Q: What does Boltzmann equation in r2SCAN, with Cs's mass set to 60 give for CsIrTaO6 [#74] (temperature: 300, mass of: Cs, mass: 60.0) (remark: without scattering by spins)?
A: The κL along b at 300 K (r2SCAN, phonon BTE, modified mass for one element) is 4.41 W/(m·K) and the lattice thermal conductivity along the c axis at 300 K (BTE, r2SCAN, one element's mass modified) is 4.54 W/(m·K).

Task: estimate the r2SCAN with spin–orbit coupling result for holes in thallium tetrachloroaluminate [#62].
Answer: thermopower at 900 K for a doping level of 1e+18 cm⁻³ 758 μV/K, thermopower at 900 K for a doping level of 1e+19 cm⁻³ 560 μV/K, thermopower at 900 K for a doping level of 1e+20 cm⁻³ 361 μV/K and thermopower at 900 K for a doping level of 1e+21 cm⁻³ 163 μV/K